crystal, space group, system, theory, remark, result
rhombohedral C7ScY12, R-3, -, r²SCAN, "metallic, and in good metals electrons carry most of the heat", bulk over shear modulus 1.49; longitudinal sound speed 5.54 km/s; transverse sound speed 3.30 km/s; mean sound speed 3.65 km/s; Debye temperature 390 K; minimum lattice thermal conductivity 0.87 W/(m K)
monoclinic Ag2AlPd3, C2/m, "Cd atom occupying an Al lattice site, 1 in every 6 substituted", r²SCAN+rVV10, -, density of states within about 0.4 eV of the Fermi level 0.248 states/eV per atom
tetragonal BaNiP4Pd, I-4m2, -, HSEsol, -, volume 18.1 Å³/atom
rhombohedral La2PTe, R-3m, -, r²SCAN+rVV10, -, "band centre from the Fermi level (filled shells, Te 5s) -11.79 eV; electrons per atom (filled shells, Te 5p) 4.4; band centre from the Fermi level (filled shells, Te 5p) -3.48 eV"
hexagonal FeNd4OS6, P63mc, -, r²SCAN, -, mean Bader charge (Nd) 2.01 e; mean Bader charge (Fe) 1.06 e; mean Bader charge (O) -1.40 e; mean Bader charge (S) -1.28 e
orthorhombic Fe2PdS4, Cmmm, -, r²SCAN+rVV10, -, largest atomic moment 3.52 μB; magnetisation 0.09 T; size of the spin polarisation at Fermi level 5 %
tetragonal Cu2MgS4Si, I-42m, -, PBEsol, -, hole mass (harmonic mean over directions) 0.622 m_e; shear modulus (Hill average) 29.99 GPa; Young's modulus (Hill average) 80.40 GPa; elastic constant C11 113.7 GPa; elastic constant C12 76.60 GPa
C3H3F3NNaO3S, Pnma, -, r²SCAN+rVV10, -, mean Bader basin volume (Na) 8.6 Å³; mean Bader basin volume (C) 7.7 Å³; mean Bader basin volume (O) 17.4 Å³; mean Bader basin volume (N) 21.7 Å³; mean Bader basin volume (H) 6.1 Å³; mean Bader basin volume (S) 4.7 Å³